First-principles data

1. GaNb4Te6Se2 in Imm2: r²SCAN+rVV10 volume 26 Å³ per atom